Simulation summary

crystal; space group; system; functional; remark; result; observed
TlNiFe2Cl8; Cm; -; r2SCAN+U+rVV10; -; "electron DOS effective mass 9.8 mₑ; electron effective density of states (Nc) at 300 K 7.7e+20 cm⁻³; energy of the next same-spin conduction band above the lowest conduction band 0.04 eV; energy distance to the bottom of the conduction band of opposite spin 1.07 eV; effective mass of a hole (m*_h) 14 mₑ; DOS effective mass m*_DOS (holes) 11 mₑ"; -
Ca2AgZnN; P21/m; -; r2SCAN; -; "V_zz(Ag) 11.3 ×10²¹ V/m²; asymmetry parameter of the electric field gradient at Ag 0.35; V_zz(Zn) -9.53 ×10²¹ V/m²; asymmetry parameter of the electric field gradient at Zn 0.15; modulus of the zinc nuclear quadrupole coupling e²Qq/h 28.1 MHz; Zn NQR frequency ν_NQR (highest line) 8.40 MHz"; -
CsCu2ICl2; P21/m; electrons; r2SCAN+SOC; -; "Seebeck coefficient (1e+18 cm⁻³ doping, 600 K) -475 μV/K; Seebeck coefficient (1e+19 cm⁻³ doping, 600 K) -281 μV/K; Seebeck coefficient (1e+20 cm⁻³ doping, 600 K) -112 μV/K"; -
MnCo2NiGa4; R-3m; -; r2SCAN; -; "shortest Ni–Ga distance 2.46 Å; shortest Co–Ga distance 2.48 Å; shortest Mn–Ga distance 2.55 Å"; -
L12 Fe3Pt; Pm-3m; -; BLYP; -; magnetic moment 2.14 μB/atom; saturation moment per atom = 2.2 μB (Cu3Au (L1_2) type, ordered, extrapolated to 0 K, magnetization)
ordered Rb0.5Na0.5Tl2; P6/mmm; -; r2SCAN; -; density of states at the Fermi level 0.47 per eV per atom; -
Ca2TaPt4Ge3; P-4m2; -; r2SCAN; -; "wavelength of the reflectance dip 610 nm; dip reflectance 45 %"; -
YNi2Ge2(101); I4/mmm; top layer a half layer of Y, then Ni; r2SCAN; -; outward relaxation of surface Y atoms relative to the slab center -0.37 Å; -
Cs2Gd6N2Te7; C2/m; at 300 K; r2SCAN+rVV10; -; "median group velocity v_g of the heat carriers in the direction of maximum thermal conductivity 1.1 km s⁻¹; median τ_ph (heat carriers, highest-κ direction) 7.2 ps"; -
MgPdWO6; P312; -; r2SCAN; -; "shear modulus 70 GPa; modulus of elasticity 178 GPa"; -
Gd7Ti8O26; P1; -; HSE06; -; calculated smallest valence-to-conduction band separation at the same k-point 2.09 eV; -
Ba3In9Bi2; Immm; -; r2SCAN; -; B_0 38 GPa; -
SiBaON glass (29.6 at.% Si, 11.5 at.% Ba, 35.3 at.% O and 23.6 at.% N); -; -; r2SCAN+rVV10; "a learned potential made the glass; this method failed its lab check; its conductivities tend to be low"; "κ at 300 K in the Allen-Feldman model 0.690 W/m·K; α(300 K) 0.384 mm²/s"; -
CuIn3P2S2; P-4m2; at 300 K; r2SCAN; -; "lattice thermal conductivity κ_L in the a direction 8.7 W/m·K; b-axis lattice thermal conductivity 8.7 W/m·K; LTC along the c-axis 6.5 W/m·K"; -
La2Pd5Ag; I4/mmm; -; r2SCAN; -; "average volume of lanthanum atoms by Bader partitioning 18.5 Å^3; average volume of palladium atoms by Bader partitioning 19.3 Å^3; average volume of silver atoms by Bader partitioning 18.5 Å^3"; -
Ti3VCr2N2; P-3m1; -; r2SCAN; doubtful; enthalpy of formation -0.80 eV per atom; -
Y2PSe; P4/mmm; -; r2SCAN+rVV10; -; "shear modulus 61 GPa; modulus of elasticity 149 GPa"; -
ordered Mg0.75Cd0.25Te; P-4m2; -; r2SCAN+rVV10; -; heat capacity per unit mass at constant volume and 298 K 0.272 kJ/(kg K); -
BaSrMnWO6; F-43m; -; HSE06; -; "ρ 6.930 g/cc; ⟨d_NN⟩ 2.128 Å; unit-cell parameter a 8.125 Å; average nearest-neighbor distance around Ba (CN = 12) 2.875 Å; average nearest-neighbor distance around Sr (CN = 12) 2.875 Å"; -
LaAuGa; Pnma; -; r2SCAN; -; "unscreened plasma energy of the conduction electrons 3.25 eV; minimum principal-axis bare plasma energy ħω_p,min 3.07 eV; first (lowest) plasmon energy 12.57 eV; solar-weighted absorptance of an optically thick sample 45 %; visible light transmittance of a 10 nm film 26 %; spectral width of the hyperbolic regime 0.00 eV"; -
HfTiZnGa; I-4m2; -; PET-MAD-S 1.6 (machine-learned potential); -; frequency of the lowest Γ-point optical mode (negative values denote imaginary frequencies) 142.6 1/cm; -
Mg3Si4O10(O2); Cc; -; r2SCAN+rVV10; -; "avg. Bader charge (Mg) 1.76 e; avg. Bader charge (Si) 3.35 e; avg. Bader charge (O) -1.56 e"; -
CrGe2; I4/mmm; -; HSE06; -; enthalpy of formation 0.39 eV per atom; -
BaBe2Si2O7; Pmn21; Si vacancy, in the growth that favours it most; r2SCAN with HSE06 band edges; further charges may be stable; "energy of formation for net charge +2 with the electron chemical potential at the VBM 2.01 eV; energy of formation for net charge +1 with the electron chemical potential at the VBM 3.64 eV; energy of formation for net charge 0 with the electron chemical potential at the VBM 5.79 eV; energy of formation for net charge -1 with the electron chemical potential at the VBM 8.88 eV; energy of formation for net charge -2 with the electron chemical potential at the VBM 12.10 eV; energy of formation for net charge -3 with the electron chemical potential at the VBM 16.29 eV"; -